Simulation summary

Sr2Rh4SbAs3 (P-4m2, no. 115) was studied in DFT (r2SCAN), where its Js equals 0.041 T and its Fermi-level spin polarization equals 14 %.
Fe2Co3Pt (P-1, no. 2) was studied in DFT (r2SCAN), where its Js equals 1.90 T and its Fermi-level spin polarization equals -59 %.